Calculations on CrCo6Al5 (Cmmm) with DFT-r2SCAN (remark: metallic, and in good metals electrons carry most of the heat) yield a bulk-to-shear modulus ratio of 1.66, a longitudinal wave velocity of 7.17 km/s, a transverse sound velocity of 4.14 km/s, an average sound speed v_avg of 4.60 km/s, a Debye temp. of 608 K and a minimum phonon thermal conductivity of 1.7 W/m·K. Calculations on Cd3Zn2Se3STe (Cm) (uniaxial ε_[010] = +2%, ε⊥ = 0) with DFT (LDA) yield a calculated minimum direct band gap of 0.211 eV. With DFT-HSE06, we obtain for HgZnO2 (R-3m) a formation energy per atom of -0.82 eV/atom. Calculations on La4PtAg (F-43m) with DFT-r2SCAN yield a bulk modulus K of 47 GPa. With DFT-HSE06, we obtain for CuClF2 (P-1) a calculated energy band gap of 3.01 eV. Calculations on PtCo3Ni (R3m) (+1.5% uniaxial strain along [010]) with DFT-HSE06 yield an atomic volume of 12.9 Å3/atom. Calculations on ZnCuSi (F-43m) with DFT-r2SCAN yield an atomic volume of 15.0 Å3/atom. With DFT-r2SCAN, we obtain for Ca3PdAl3Si2 (P-62m) a reflectivity (450 nm) of 51 %, a reflectivity (550 nm) of 56 %, a reflectivity (633 nm) of 50 % and a reflectivity (650 nm) of 48 %. With r²SCAN+rVV10 shifted to the HSE06 gap, we obtain for LaNpBr6 (P-6) a n∞ of 1.95, an electronic part of the relative permittivity (εel) of 3.80, a refractive index at 589 nm of 1.99, a long-wavelength birefringence of 0.042, an optical anisotropy Δn (589 nm) of 0.046 and a constringence of 38. Calculations on a neutral Sc antisite on the Sb site (site 1 of 2) in Sc4Sb2PS (P2/m) (32-atom supercell, elemental reference states) with DFT-r2SCAN yield an energy of formation of 4.38 eV. Calculations on BiIn2Se4 (P4/nnc) with r²SCAN shifted to the HSE06 gap + SOC yield a calculated absorption onset relative to the band gap of 0.27 eV, a direct absorption onset at α = 10 μm⁻¹ of 2.14 eV, an α_direct at λ = 589 nm of 6.4 per μm and a theoretical maximum power conversion efficiency of a 0.5 μm thick solar cell from direct absorption of 17.7 %. With DFT-r2SCAN, we obtain for La2MnIr3P4 (P-4m2) (remark: metallic, and in good metals electrons carry most of the heat) a bulk-to-shear modulus ratio of 2.10, a longitudinal wave velocity of 5.02 km/s, a transverse sound velocity of 2.71 km/s, an average sound speed v_avg of 3.03 km/s, a Debye temp. of 348 K and a minimum phonon thermal conductivity of 0.87 W/m·K. Calculations on Al4GeO8 (C2/m) with DFT-r2SCAN yield a formation energy per atom of -2.96 eV/atom. Calculations on a two-dimensional structure of PtNiS4 (P2/m) (2-layer slab) with rev-vdW-DF2 yield an energy of cleavage of 0.48 J/m^2. Calculations on Pt on β-Ga2O3(001) with DFT-r2SCAN yield a specific interface energy γi of 1.94 J/m^2. With DFT-r2SCAN, we obtain for Y4NiAg (F-43m) a σ_abs/V for a small spherical nanoparticle in water at λ = 400–700 nm of 17 μm²/μm³ and a σ_abs/V for a small spherical nanoparticle in water at λ = 700–1350 nm of 5.5 μm²/μm³. Calculations on CsCr5S8 (C2/m) (at a pressure of 0.5 GPa) with PBEsol+DMFT yield a highest long-lived on-site d-electron moment in the paramagnetic (PM) phase of 3.073 Bohr magnetons and a maximum instantaneous local moment of a d shell of 3.293 Bohr magnetons. With DFT-r2SCAN, we obtain for Cs2SiH5F (I4mm) an electron density-of-states effective mass of 0.56 m_0, an effective density of states for electrons at T = 300 K of 1.1e+19 cm⁻³, an E_CB2 − E_CB1 of 2.29 eV, a hole effective mass of 2.9 m_0, a hole DOS mass mdh of 2.6 m_0 and a hole effective density of states (Nv) at 300 K of 1e+20 cm⁻³. Calculations on WMo(BO3)2 (R-3) with r²SCAN+U yield a maximum local moment m_max of 1.82 Bohr magnetons, a saturation magnetization of 0.00 T and a magnetic energy difference ΔE = E_other − EFM (lowest-energy other order) of -11 meV per magnetic atom. With DFT-r2SCAN, we obtain for Sc4Mn4Si7 (I4/mmm) a shear modulus of 87 GPa. With DFT-r2SCAN, we obtain for Sr2LaAl2O7 (I4/mmm) a Curie point of 115 K, a mean-field estimate of the ordering temperature of 156 K, a Weiss temperature θW of 156 K and a magnon energy bandwidth of 842 meV. With DFT-r2SCAN, we obtain for ZrCoBC (P4/nmm) a shear modulus of 132 GPa, a Young's modulus (Y) of 336 GPa, a Poisson's ratio of 0.27, a crystallographic density Dx of 6.81 g/cc, a bulk modulus B of 243 GPa and an elastic anisotropy (universal index) of 0.20. Calculations on Ba2RhAuZn6 (Fm-3m) with DFT-r2SCAN yield a formation energy per atom of -0.34 eV/atom. Calculations on SrLaTi2O6 (I-42m) with r²SCAN+U yield a σ_abs/V for a small spherical nanoparticle in water at λ = 400–700 nm of 2.0 μm²/μm³ and a σ_abs/V for a small spherical nanoparticle in water at λ = 700–1350 nm of 14 μm²/μm³. With MACE-MPA-0 (machine-learned potential), we obtain for LaY2Au2Zn (I4mm) a formation energy per atom of -0.67 eV/atom. Calculations on BaMn2As2 (I4/mmm) with MS2 yield a formation energy per atom of -0.80 eV/atom. With r²SCAN with HSE06 band edges, we obtain for interstitial Ga in Ga4SnO7 (Pmn21) (remark: further charges may be stable) a ZPL position for electron capture by a center of charge +3 of 2.49 eV, a reorganisation energy λ for electron capture by a centre of charge +3 of 0.92 eV, an average phonon energy ⟨ħω⟩ for electron trapping at a defect of charge +3 of 52 meV, a lower bound on the Huang–Rhys factor S for electron capture in charge state +3 of 17.5 and a photoluminescence peak energy for radiative recombination of a conduction-band electron with the defect in charge state +3 of 1.57 eV. With DFT-r2SCAN, we obtain for MgZn2O3 (I-4m2) a lattice parameter a of 3.236 Å, a unit-cell edge length c of 13.56 Å, a crystallographic density Dx of 4.748 g/cc, an average nearest-neighbor distance of 1.970 Å, a minimum first-shell distance around Zn of 1.978 Å and a maximum first-shell bond length around zinc of 1.982 Å. Calculations on Hf3ZrO8 (Cc) with SevenNet-0+D3(BJ) (machine-learned potential) yield a S-wave velocity of the polycrystalline material of 2.832 km/s and a Debye temperature (elastic) of 437.8 K. Calculations on Tl2Sn2S3 (C2/c) with r²SCAN+rVV10 yield a conduction-band effective mass at 2° from the c axis of 0.20 m_0, an electron effective mass at 2° from the normal to the bc plane of 0.31 m_0 and an electron effective mass along the b axis of 0.85 m_0. With DFT-r2SCAN, we obtain for tin dioxide (Pbcn) a 1D u_rms(Sn) at 298 K of 0.054 Å and a 1D u_rms(O) at 298 K of 0.073 Å. With DFT-r2SCAN, we obtain for Y5Ge2O12 (C2/m) a calculated energy band gap of 0.00 eV.